According to r2SCAN+rVV10, for its lowest face, Cs6HfS4 in P63mc has a γ<sub>s</sub> of 0.14 J/m^2 and a work function of 1.84 eV.

According to r2SCAN+rVV10, for its lowest face, Fe2Co13 in P-1 has a γ<sub>s</sub> of 2.75 J/m^2 and a work function of 5.17 eV.

According to r2SCAN, for its lowest face, Ba7SrPb4Ti4O24 in P-43m has a γ<sub>s</sub> of 0.96 J/m^2.